Computed values

| compound | symmetry | functional | result |
|---|---|---|---|
| BaSrAuAs | F-43m | DFT-LDA | volume of the unit cell (16 atoms) 441.3 Å³ |
| Nb4GeC2Sb | P-6m2 | PET-OMAD-S (machine-learned potential) | unit-cell volume (Z = 1) 118.5 Å³ |
| Sc3Ti3Rh4In6 | Amm2 | r²SCAN | conventional cell volume 596.9 Å³; number of atoms in the cell 32 |
| Sc2MgSe4 | R3m | SCAN+rVV10 | unit cell volume (hexagonal axes, Z = 3) 546.4 Å³; volume per atom 26.02 Å³ |
| Sr2ZrAlO6 | Fm-3m | TM | unit cell volume 500.0 Å³; number of formula units Z 4; volume per atom 12.50 Å³ |
| Nb8Ru | I4/mmm | r²SCAN | conventional cell volume (Z = 2) 312.7 Å³ |
| Li2BaHfO4 | I-42m | r²SCAN | unit cell volume 224.5 Å³; number of atoms in the cell 16 |
| NbSe2Br2 | P-1 | r2SCAN+rVV10 | cell volume V 260.9 Å³; number of atoms in the cell 10; volume per atom 26.09 Å³ |
| MgZrCoIr | F-43m | r²SCAN | cell volume 252.3 Å³; number of atoms in the cell 16 |
| RhAl | P3m1 | GGA-PBEsol | conventional cell volume (4 atoms) 57.07 Å³; volume per atom 14.27 Å³ |
| BaAuGa2Al | I-4m2 | r²SCAN | cell volume V 224.8 Å³; number of formula units Z 2; volume per atom 22.48 Å³ |
| CaMn2O4 | Pbcm | r2SCAN+U+rVV10 | cell volume V (28 atoms) 302.4 Å³ |